With HSE06 hybrid DFT, we obtain for the (010) surface of Zr3TiVN5 [Imm2] (8.9 Å film) (remark: not the ground state) a N(E) within ~0.2 eV of EF of 0.141 states/eV per atom and a maximum local spin moment of 2.147 μ_B.
Calculations on AuGa2Se4 [P-42m] with SG4 yield a N(E) within ~0.4 eV of EF of 0.449 states/eV per atom.